Experiment gives CuInS2 (chalcopyrite, I-42d) a refractive index of 2.6. When CuAu-ordered CuInS2 (P-4m2) is calculated with DFT-PBEsol, the reflectance at 589 nm is 27.16 %, the refractive index at 589 nm is 2.895, the extinction coefficient at 589 nm is 0.852, the refractive index at 193 nm is 1.839 and the extinction coefficient at 193 nm is 1.734.